Simulation summary

[r2SCAN+rVV10 with HSE06 band edges] Cd4SeS3 in Pmn21, substitutional Ho on the Cd site, 2a (0, 0.16, 0) (remark: 4f levels left out): transition level above valence band (+1/0) = 2.02 eV, transition level below conduction band (+1/0) = 0.03 eV
[PBE0] alpha-quartz germanium dioxide, pair made of substitutional Al on the Ge site and substitutional N on the O site (remark: Al_Ge–N_O(+2) has rearranged away from the named sites; the host may rearrange around Al_Ge–N_O(+2)): transition level above valence band (+2/+1) = 1.71 eV
[DFT-HSE06] cesium bismuth molybdenum oxide (Cs5BiMo4O16) in C2/c, vacancy on the Bi sublattice (remark: further charges may be stable): transition level above valence band (+1/-1) = 1.96 eV, transition level below conduction band (+1/-1) = 2.91 eV, transition level above valence band (-1/-3) = 2.02 eV, transition level below conduction band (-1/-3) = 2.85 eV
[PBE0] alpha-alumina in R-3c, pair made of substitutional Ca on the Al site and a vacancy on the Al sublattice (remark: Ca_Al–v_Al(-4) may not be converged; Ca_Al–v_Al can rearrange into a lower defect): transition level above valence band (-3/-4) = 3.12 eV
[r2SCAN with HSE06 band edges] chalcopyrite silver gallium sulfide, substitutional Mg on the Ga site: transition level above valence band (0/-1) = 0.11 eV, transition level below conduction band (0/-1) = 2.14 eV
[DFT-HSE06] α-La2WO6, substitutional Ni on the W site: transition level above valence band (+2/+1) = 1.12 eV, transition level below conduction band (+2/+1) = 3.22 eV, transition level above valence band (-3/-4) = 2.83 eV, transition level below conduction band (-3/-4) = 1.51 eV
[DFT-HSE06] Ba5SrO6 in C2/m, F on O's site, site 8j at 0.24 0.34 0.74: transition level above valence band (+1/0) = 3.48 eV, transition level below conduction band (+1/0) = 0.00 eV
[DFT-HSE06] wurtzite ZnO in P63mc, N on O's site: transition level above valence band (+1/0) = 0.38 eV, transition level below conduction band (+1/0) = 2.15 eV, transition level above valence band (0/-1) = 1.38 eV, transition level below conduction band (0/-1) = 1.14 eV [measured: ZnO (P63mc): defect level above the valence band = 1.6 eV (for N, deep acceptor, (0/-1) transition, N on O site, photo-EPR), defect level above the valence band = 1.45 eV (single crystal, for N, deep acceptor, N on O site, charge transition level, excitation photoluminescence)]
[DFT-r2SCAN] bixbyite indium oxide, pair made of substitutional Al on the In site and substitutional Si on the In site: transition level above valence band (+2/+1) = 0.12 eV
[DFT-HSE06] celestite (strontium sulfate), substitutional N on the O site, on the 8d position, fractional coordinates 0.08, 0.02, 0.81 (remark: further charges may be stable): transition level above valence band (+2/0) = 1.56 eV, transition level below conduction band (+2/0) = 6.54 eV, transition level above valence band (0/-1) = 2.70 eV, transition level below conduction band (0/-1) = 5.40 eV
[r2SCAN with HSE06 band edges] Al2Ge2O7 in C2/c, O vacancy, site 4e at 0 0.67 0.25: transition level above valence band (+2/0) = 2.25 eV, transition level below conduction band (+2/0) = 3.37 eV, transition level above valence band (0/-1) = 5.09 eV, transition level below conduction band (0/-1) = 0.53 eV
[DFT-HSE06] magnesium cadmium oxide (MgCd3O4) in Pmmm, substitutional In on the Cd site, Wyckoff 2t, x = 0.5, y = 0.5, z = 0.24 (remark: further charges may be stable): transition level above valence band (+1/0) = 1.29 eV, transition level below conduction band (+1/0) = 0.00 eV